According to DFT-PBEsol, Pb4Sn3Se2Te5 (space group R3m) (-0.75% biaxial strain in the (0001) plane) has an energy relative to the unstrained cell of 0.763 meV/atom and a mean in-plane stress, positive in tension of -0.520 GPa.
According to N12, TaRhSn (space group No. 216) (+1.5% (001) biaxial strain) has an energy relative to the unstrained cell of 6.829 meV/atom and a mean in-plane stress, positive in tension of 3.927 GPa.
At the r2SCAN+D3(BJ) level, HfZr2TiO8 (space group No. 121) (+2% (001) biaxial strain) shows an energy relative to the unstrained cell of 13.98 meV/atom and a mean in-plane stress, positive in tension of 9.989 GPa.
According to DFT (r2SCAN), Ga3AlAs2Sb2 (space group R3m) (+1% uniaxial strain along [1-100]) has an energy relative to the unstrained cell of 0.747 meV/atom and a uniaxial stress, positive in tension of 0.943 GPa.
According to MACE-MPA-0 (machine-learned potential), Sn2Ge3SSe4 (space group No. 160) (+1.2% (10-10) biaxial strain) has an energy relative to the unstrained cell of 0.851 meV/atom and a mean in-plane stress, positive in tension of 0.463 GPa.
At the PET-OMat-S (machine-learned potential) level, HfZr2VN4 (space group Cm) (+1.5% uniaxial strain along [100]) shows an energy relative to the unstrained cell of 2.318 meV/atom and a uniaxial stress, positive in tension of 4.408 GPa.
According to r2SCAN+D3(BJ)-ATM, N-Nb2O5 (space group C2/m) (-3.6% biaxial strain in the (001) plane, other dimensions held) has an energy relative to the unstrained cell of 44.43 meV/atom and a mean in-plane stress, positive in tension of -14.07 GPa.
At the PET-MAD-S 1.6+D3(BJ) (machine-learned potential) level, hexagonal La2O3 (space group P-3m1) (+1.5% uniaxial strain along [1-100], other dimensions held) shows an energy relative to the unstrained cell of 2.253 meV/atom and a uniaxial stress, positive in tension of 2.905 GPa.
According to DFT (LDA), SnGe2Si5 (space group No. 25) (under biaxial strain of -3.6% in the (100) plane, other dimensions fixed) has an energy relative to the unstrained cell of 37.03 meV/atom and a mean in-plane stress, positive in tension of -7.945 GPa.
According to DFT-PBEsol, Ga4Al3N3As4 (space group No. 44) (under biaxial strain of +3% in the (010) plane, other dimensions fixed) has an energy relative to the unstrained cell of 20.62 meV/atom and a mean in-plane stress, positive in tension of 6.173 GPa.
At the SCAN+rVV10 level, SiSSe (space group No. 46) (+1% (010) biaxial strain) (remark: doubtful: it relaxed to a cell whose proportions differ from the given one's by over 8%) shows an energy relative to the unstrained cell of 0.790 meV/atom and a mean in-plane stress, positive in tension of 0.520 GPa.
According to PET-OMat-S (machine-learned potential), PuPd2Si2 (space group No. 139) (+0.8% (110) biaxial strain) has an energy relative to the unstrained cell of 1.372 meV/atom and a mean in-plane stress, positive in tension of 1.636 GPa.
At the OFR2 level, scheelite-type HfSiO4 (space group I41/a) (-1.2% biaxial strain in the (110) plane) shows an energy relative to the unstrained cell of 4.213 meV/atom and a mean in-plane stress, positive in tension of -5.579 GPa.
According to DFT (r2SCAN), Al2AsSb (space group No. 115) (uniaxial [110] strain of -1%) has an energy relative to the unstrained cell of 0.561 meV/atom and a uniaxial stress, positive in tension of -0.682 GPa.
According to SOGGA11, Ga3In4As4Sb3 (space group No. 160) (+1% (0001) biaxial strain) has an energy relative to the unstrained cell of 1.884 meV/atom and a mean in-plane stress, positive in tension of 0.963 GPa.
According to PBEsol+U, zinc telluride (+1.5% [001]/[110] shear strain) has an energy relative to the unstrained cell of 0.625 meV/atom and a shear stress of 0.476 GPa.
According to non-SCC DFTB (tight binding), silicon dioxide (space group No. 14) (-2.4% (001) biaxial strain) has an energy relative to the unstrained cell of 1.503 meV/atom and a mean in-plane stress, positive in tension of -0.913 GPa.
At the DFT-PBEsol level, BaVNiP2 (space group No. 119) (under biaxial strain of +2% in the (001) plane, other dimensions fixed) shows an energy relative to the unstrained cell of 9.033 meV/atom and a mean in-plane stress, positive in tension of 3.848 GPa.
At the DFT (r2SCAN) level, GaO (space group Imm2) (+1% uniaxial strain along [010]) shows an energy relative to the unstrained cell of 0.455 meV/atom and a uniaxial stress, positive in tension of 0.949 GPa.
According to PET-OMat-S (machine-learned potential), NpIr2Si2 (space group No. 129) (+2.25% strain along [001], no Poisson relaxation) (remark: not the ground state) has an energy relative to the unstrained cell of 7.014 meV/atom and a uniaxial stress, positive in tension of 5.734 GPa.
At the optB86b-vdW level, delafossite AgInO2 (space group R-3m) (+2.4% uniaxial strain along [1-100]) shows an energy relative to the unstrained cell of 3.336 meV/atom and a uniaxial stress, positive in tension of 3.026 GPa.
According to GFN1-xTB (tight binding), Ga3Al2P4Sb (space group No. 160) (-2.25% (11-20) biaxial strain) has an energy relative to the unstrained cell of 9.437 meV/atom and a mean in-plane stress, positive in tension of -3.016 GPa.
At the SevenNet-0 (machine-learned potential) level, PtHgF6 (space group R-3) (-0.8% uniaxial strain along [0001]) shows an energy relative to the unstrained cell of 0.073 meV/atom and a uniaxial stress, positive in tension of -0.195 GPa.
According to MS1, CdZnTe2 (space group No. 160) (+4.5% [1-100]/[0001] shear strain) has an energy relative to the unstrained cell of 2.953 meV/atom and a shear stress of 0.738 GPa.
At the PET-OMAD-S (machine-learned potential) level, Cu3AsS4 (space group P-43m) (+2.4% biaxial strain in the (001) plane, other dimensions held) shows an energy relative to the unstrained cell of 10.39 meV/atom and a mean in-plane stress, positive in tension of 3.706 GPa.
At the DFT-PBEsol level, Pb3Hg2S2Te3 (space group No. 8) (uniaxial [010] strain of -1.6%) shows an energy relative to the unstrained cell of 0.984 meV/atom and a uniaxial stress, positive in tension of -0.665 GPa.
According to MACE-MPA-0 (machine-learned potential), Al2SSe2 (space group Cc) (-0.5% uniaxial strain along [001]) has an energy relative to the unstrained cell of 0.130 meV/atom and a uniaxial stress, positive in tension of -0.333 GPa.
According to DFT (r2SCAN), rock-salt PbSe (space group Fm-3m) (-1.2% biaxial strain in the (110) plane) has an energy relative to the unstrained cell of 2.666 meV/atom and a mean in-plane stress, positive in tension of -1.229 GPa.
According to PET-OMAD-S (machine-learned potential), Pb5HgSe6 (space group No. 12) (+1.5% (001) biaxial strain) has an energy relative to the unstrained cell of 1.884 meV/atom and a mean in-plane stress, positive in tension of 0.732 GPa.
At the PET-OMat-S (machine-learned potential) level, Ba2Ga3Si (space group No. 191) (-1% (11-20) biaxial strain) shows an energy relative to the unstrained cell of 1.605 meV/atom and a mean in-plane stress, positive in tension of -0.907 GPa.
According to DFT-PBEsol, Th2N2Se (space group No. 164) (+2% strain along [1-100], no Poisson relaxation) has an energy relative to the unstrained cell of 5.014 meV/atom and a uniaxial stress, positive in tension of 4.095 GPa.
At the PET-MAD-S 1.6 (machine-learned potential) level, orthorhombic dichromium boride (+4.5% strain along [100], no Poisson relaxation) shows an energy relative to the unstrained cell of 25.13 meV/atom and a uniaxial stress, positive in tension of 18.62 GPa.